Calculated properties

Ba2LuSbO6 (Fm-3m) / r2SCANh / unit-cell volume (Z = 4): 581.2 Å³
orthorhombic BaCoCm2O5 (Immm) / r2SCAN+U / unit-cell volume: 264.8 Å³ / number of atoms in the cell: 18
tetragonal WMo2Co2 (I4mm) / DFT-PBEsol / unit-cell volume (10 atoms): 133.6 Å³
monoclinic La4Ir4NiPd (C2/m) / DFT (r2SCAN) / unit-cell volume (20 atoms): 428.2 Å³
BaCa6O(PO4)4 (R-3m) / DFT (r2SCAN) / unit-cell volume (hexagonal axes): 1092 Å³ / number of atoms in the cell: 84 / volume per atom: 13.00 Å³
monoclinic Au6In2Sb (C2/m) / SevenNet-l3i5 (machine-learned potential) / unit-cell volume (Z = 2): 367.4 Å³
c-boron monophosphide / BLYP / unit-cell volume: 97.04 Å³ / number of atoms in the cell: 8
SrCuSbF (P4/nmm) / hybrid DFT (HSE06) / unit-cell volume: 167.4 Å³ / number of formula units Z: 2
tetragonal RbScPb (P4/nmm) / DFT (r2SCAN) / unit-cell volume (Z = 2): 227.0 Å³ / volume per atom: 37.83 Å³
cubic Fr2KAlCl6 (Fm-3m) / PET-MAD-S 1.6 (machine-learned potential) / unit-cell volume (40 atoms): 1220 Å³
SiS2-type beryllium dichloride / MACE-MPA-0 (a learned potential that was trained on PBE), at its own relaxed structure and not DFT's / unit-cell volume (12 atoms): 347.0 Å³
monoclinic MgFeMo2O8 (C2/m) / r2SCAN+U / unit-cell volume: 612.0 Å³ / number of atoms in the cell: 48